Calculated properties

With PBEsol, we obtain for Au2 Cu1 Sn4 (No. 166) a formation energy of -0.14 eV per atom. With MACE-MPA-0 (machine-learned potential), we obtain for Cu1 Pd1 Sc2 (No. 123) a lowest optical phonon at the zone centre (negative if imaginary) of 93.91 cm⁻¹. With r2SCAN+rVV10, we obtain for Ce1 K1 S4 Si1 (No. 11) an electron mass (along b) of 15 m_e and an electron mass (along a) of 17 m_e. Calculations on amorphous Ge44Sb17Se39 with r2SCAN+rVV10 (remark: a learned potential made the glass) yield a harmonic heat capacity (100 K) of 0.210 J/(g K), a harmonic heat capacity (150 K) of 0.250 J/(g K), a harmonic heat capacity (200 K) of 0.269 J/(g K), a harmonic heat capacity (250 K) of 0.279 J/(g K), a harmonic heat capacity (300 K) of 0.285 J/(g K) and a harmonic heat capacity (400 K) of 0.291 J/(g K).